DFT results

Formula & Symmetry & Method & Remark & Magnetic moment [μB/formula unit] \\
\hline
InCuBaF7 & C2/c & r2SCAN+U & the magnetic order is undecided & 1.0 \\